Simulation summary

* tetragonal CuRaSi₂O₆ [I4/mmm]: r²SCAN unit cell volume (Z = 4) 574.4 Å³, volume per atom 14.36 Å³
* ThGeN [P21/m]: r²SCAN unit cell volume 122.6 Å³, number of formula units Z 2, volume per atom 20.44 Å³
* monoclinic Ga₂NP [Cm]: PET-MAD-S 1.6 (machine-learned potential) unit cell volume 247.7 Å³, number of formula units Z 4, volume per atom 15.48 Å³
* Ca3NH3 [Pm-3m]: r²SCAN unit cell volume (7 atoms) 113.5 Å³
* rhombohedral La₈Sb₃Te₄S [R3̄m]: r2SCAN+rVV10 unit cell volume (hexagonal axes, Z = 3) 1590 Å³
* monoclinic yttrium trichloride (YCl₃) [C2/m]: B3LYP (remark: it relaxed far from the starting structure) unit cell volume (Z = 4) 831.8 Å³, volume per atom 51.99 Å³
* tetragonal Ga₂Ir₂Fe₂TaZr [P4̄m2]: rMS-RPBEl unit cell volume 116.1 Å³, number of atoms in the cell 8
* cubic MnHf [Pm3̄m]: PBE unit cell volume (2 atoms) 31.71 Å³, volume per atom 15.86 Å³
* BaLaY4O8 [P21/m]: r²SCAN unit cell volume 422.5 Å³, number of atoms in the cell 28
* triclinic BaB₂Te₂S₆ [P1̄]: r2SCAN+rVV10 unit cell volume (11 atoms) 293.3 Å³
* tetragonal Ru₄MoHf₅ [P4/mmm]: PET-OMat-S (machine-learned potential) unit cell volume (10 atoms) 172.8 Å³
* NaRhH3 [Cmcm]: r²SCAN unit cell volume (Z = 4) 183.6 Å³
* tetragonal BiSnNa₂ [P4/mmm]: r2SCAN+rVV10 unit cell volume 106.6 Å³, number of atoms in the cell 4
* tetragonal NbTiGe [P4/nmm]: r²SCAN unit cell volume 98.34 Å³, number of atoms in the cell 6, volume per atom 16.39 Å³
* tetragonal Au₃Ca₂Sr [P4/mmm]: PBEsol unit cell volume 143.2 Å³, number of atoms in the cell 6
* AgAl3As2Se2 [P-4m2]: HSE06 unit cell volume 191.3 Å³, number of formula units Z 1